{"compound": "WPtPd2Si4", "space_group": "Pm", "method": "PET-OMat-S (machine-learned potential)", "unit cell volume [Å³]": 121.1, "number of formula units Z": 1, "volume per atom [Å³]": 15.14}
{"compound": "NbWSe4", "space_group": "P-6m2", "method": "GFN1-xTB (tight binding)", "unit cell volume [Å³]": 109.9, "number of formula units Z": 1, "volume per atom [Å³]": 18.32}